Ag2Ga2SeS3 (space group C2), S vacancy, site 4c at 0.25 0.23 0.29, in the growth that favours it most
functional: r2SCAN with HSE06 band edges
defect formation enthalpy with the Fermi energy at midgap: 1.49 eV

Bi<sub>2</sub>CuO<sub>6</sub>Ta (space group P2<sub>1</sub>/c)
functional: DFT (r2SCAN)
E<sub>hull</sub>: 101 meV atom⁻¹
atomization energy per atom: 5.11 eV per atom
D<sub>calc</sub>: 9.02 g cm⁻³
DFT+SOC formation energy: -1.666 eV per atom

Li2CoP2O7 (space group C2/c)
functional: r2SCAN+U
paramagnetic Curie–Weiss temperature: -8.0 K

CrNa<sub>3</sub>O<sub>8</sub>Sc<sub>3</sub> (space group R-3m)
functional: r2SCAN+U shifted to the HSE06 gap
theoretical E<sub>onset</sub> − E<sub>g</sub>: 0.05 eV
direct absorption onset at α = 10 μm⁻¹: 4.08 eV
direct absorption coefficient at 589 nm: 0.00 per μm
η<sub>max</sub> of an ideal 0.5 μm thick solar cell (direct transitions only): 4.6 %

Cd3ZnO4 (space group Pmn21), Hg substituting for Zn, 1 in 4
functional: hybrid DFT (HSE06)
remark: doubtful: it includes the strain energy of another functional's geometry
substitutional energy: 2.94 eV

Al<sub>3</sub>C<sub>2</sub>GaO<sub>2</sub> (space group Fmm2), +1.6% axial strain in the [010] direction
functional: LDA (VWN)
theoretical E<sub>g</sub>^dir: 1.265 eV

CaTh3N4 (space group Pm-3m)
functional: r2SCAN+rVV10
E<sub>f</sub>: -1.73 eV per atom

CoGa<sub>2</sub>S<sub>4</sub> (cobalt thiogallate) (space group I-42m)
functional: DFT (r2SCAN)
mean atomic volume: 20.6 Å3/atom